1. cubic Co1 Cu1 Ru6 (#200): r²SCAN-L (remark: doubtful; another spin order may be lower) total magnetic moment per formula unit 1.75 μB